crystal & symmetry & method & result \\
\hline
FrCuCl$_4$ & C2/c & r2SCAN+rVV10 & unit cell volume (24 atoms) 695.0 Å³ \\
trigonal Cs1 F6 Na1 Se1 & P312, #149 & r2SCAN & unit cell volume (Z = 1) 182.0 Å³; volume per atom 20.22 Å³ \\
RbAuCl$_4$ & C2/c & vdW-DF3-opt2 & unit cell volume (24 atoms) 673.4 Å³ \\
Au$_2$AgAl & P4/mmm & MS1 & unit cell volume (4 atoms) 65.27 Å³; volume per atom 16.32 Å³ \\
Rb$_2$AgAuS$_2$ & P$\bar{6}$m2 & PET-MAD-S 1.6+D3(BJ) (machine-learned potential) & unit cell volume (Z = 1) 157.2 Å³ \\
Zr3TiO & Pm-3m & r2SCAN+D3(BJ) & unit cell volume 88.40 Å³; number of formula units Z 1 \\
Fe$_2$Ir$_2$Mn$_2$AlGa & P$\bar{4}$m2 & MACE-MPA-0 (machine-learned potential) & unit cell volume 108.1 Å³; number of formula units Z 1 \\
WRu$_2$Cu & Fm$\bar{3}$m & r2SCAN & unit cell volume (16 atoms) 219.9 Å³; volume per atom 13.74 Å³ \\
Ta$_6$C$_3$N & R3 & r2SCAN & unit cell volume (hexagonal axes, 30 atoms) 379.5 Å³ \\
Ca$_6$Bi$_2$S$_9$ & C2/c & r2SCAN & unit cell volume (68 atoms) 1680 Å³ \\
Ti$_4$Ni$_2$Al$_5$ & P2/m & r2SCAN & unit cell volume 168.7 Å³; number of formula units Z 1 \\
PbMg$_2$SSe$_2$ & P$\bar{3}$m1 & revPBE & unit cell volume 139.7 Å³; number of atoms in the cell 6 \\
Ir$_6$CoSi$_7$ & P4/mmm & PBEsol & unit cell volume 177.9 Å³; number of atoms in the cell 14 \\
La$_3$AlO$_6$ & P3m1 & PBEsol & unit cell volume (10 atoms) 143.5 Å³ \\
AgAlO$_2$ & C2/m & r2SCAN & unit cell volume (32 atoms) 467.5 Å³ \\
α-Ta$_5$Si$_3$ & - & r2SCAN & unit cell volume (Z = 4) 504.6 Å³ \\